Simulation summary

r2SCAN predicts that Rb2Te [P63/mmc] has a net moment of 0.00 μB per atom.

HSE06 predicts that Cs2CaMgF6 [Fm-3m] has a net moment of 0.00 μB per atom.